{"formula": "VNb2TaO8", "sg": "P2/m, No. 10", "xc": "r2SCAN meta-GGA", "remark": "another spin order may be lower", "magnetic moment per formula unit [μB]": 2.97}
{"formula": "RbTlEr4Ta2W4O24", "sg": "P21, No. 4", "xc": "PBE0", "remark": "4f moments left out", "magnetic moment per formula unit [μB]": 0.00}
{"formula": "CsNa4Cu3F12", "sg": "Im-3", "xc": "r2SCAN meta-GGA", "magnetic moment per formula unit [μB]": 2.0}
{"formula": "Mn3Co2Ge5", "sg": "P3m1", "xc": "r2SCAN meta-GGA", "remark": "the magnetic order is undecided", "magnetic moment per formula unit [μB]": 10.83}
{"formula": "TaCo2In", "sg": "Fm-3m, No. 225", "xc": "PBEsol+SOC", "magnetic moment per formula unit [μB]": 1.97}
{"formula": "ThRh3", "sg": "Pm-3m", "xc": "RPBE", "magnetic moment per formula unit [μB]": 0.00}
{"formula": "beta-molybdenum monoboride", "xc": "r2SCAN meta-GGA", "magnetic moment per formula unit [μB]": 0.00}
{"formula": "Mg4Sc4CoNi", "sg": "Cmmm, No. 65", "xc": "DFT-LDA", "magnetic moment per formula unit [μB]": 0.28}
{"formula": "NbReS2Se2", "sg": "P-6m2, No. 187", "xc": "DFT (PBEsol)", "magnetic moment per formula unit [μB]": 0.32}
{"formula": "KSe3", "sg": "C2, No. 5", "xc": "r2SCAN+rVV10", "magnetic moment per formula unit [μB]": 0.00}
{"formula": "HfSnTe3", "sg": "R-3, No. 148", "xc": "r2SCAN meta-GGA", "magnetic moment per formula unit [μB]": 0.00}
{"formula": "LiHF2", "sg": "I-42d", "xc": "DFT (PBE)", "magnetic moment per formula unit [μB]": 0.00}
{"formula": "La2NiCoO6", "sg": "R-3, No. 148", "xc": "r2SCAN+U", "magnetic moment per formula unit [μB]": 3.0}
{"formula": "V5Si3", "sg": "I4/mcm", "xc": "r2SCAN meta-GGA", "magnetic moment per formula unit [μB]": 0.00}
{"formula": "Co2ScAl3O8", "sg": "P4332, No. 212", "xc": "r2SCAN+U", "magnetic moment per formula unit [μB]": 0.00}
{"formula": "Ba2NiGa", "sg": "Amm2, No. 38", "xc": "r2SCAN+rVV10", "magnetic moment per formula unit [μB]": 0.00}
{"formula": "Sr2Co2O5", "sg": "P21, No. 4", "xc": "r2SCAN meta-GGA", "magnetic moment per formula unit [μB]": 0.00}
{"formula": "MgHgV3O8", "sg": "P63mc, No. 186", "xc": "PBE+U", "remark": "another spin order may be lower", "magnetic moment per formula unit [μB]": 3.00}
{"formula": "K2NaUI6", "sg": "Fm-3m, No. 225", "xc": "r2SCAN meta-GGA", "remark": "another spin order may be lower", "magnetic moment per formula unit [μB]": 3.0}
{"formula": "Li11Cr3Ti4O18", "sg": "C2/m, No. 12", "xc": "r2SCAN+U", "remark": "the magnetic order is undecided", "magnetic moment per formula unit [μB]": 3.00}
{"formula": "Na2Tl3RhF9", "sg": "P-3m1", "xc": "r2SCAN meta-GGA", "magnetic moment per formula unit [μB]": 0.00}
{"formula": "Ni3Au", "sg": "Imm2", "xc": "DFT (PBEsol)", "remark": "another spin order may be lower", "magnetic moment per formula unit [μB]": 1.57}
{"formula": "FeCoPtNi", "sg": "Cm, No. 8", "xc": "DFT (PBE)", "remark": "another spin order may be lower", "magnetic moment per formula unit [μB]": 5.32}
{"formula": "HfWO5", "sg": "P4/nmm, No. 129", "xc": "HSE06 hybrid DFT", "magnetic moment per formula unit [μB]": 0.00}
{"formula": "WCo2", "sg": "Fd-3m, No. 227", "xc": "r2SCAN meta-GGA", "remark": "another spin order may be lower", "magnetic moment per formula unit [μB]": 3.91}
{"formula": "potassium formate", "sg": "Cmcm, No. 63", "xc": "r2SCAN meta-GGA", "magnetic moment per formula unit [μB]": 0.00}
{"formula": "NdPdSn", "sg": "P-62m, No. 189", "xc": "r2SCAN meta-GGA", "remark": "4f moments left out", "magnetic moment per formula unit [μB]": 0.00}
{"formula": "HfCoPt6", "sg": "Fm-3m", "xc": "r2SCAN meta-GGA", "remark": "the magnetic order is undecided", "magnetic moment per formula unit [μB]": 0.00}
{"formula": "Li3RaBa2Y2BiO9", "sg": "C2221, No. 20", "xc": "r2SCAN meta-GGA", "magnetic moment per formula unit [μB]": 0.00}
{"formula": "ZnGeClF3", "sg": "Pmn21, No. 31", "xc": "r2SCAN+D4", "magnetic moment per formula unit [μB]": 0.00}
{"formula": "SiI3F5", "sg": "Cm, No. 8", "xc": "r2SCAN+D4", "magnetic moment per formula unit [μB]": 0.00}
{"formula": "MgNb3Ru4", "sg": "I4/mmm", "xc": "r2SCAN meta-GGA", "magnetic moment per formula unit [μB]": 0.00}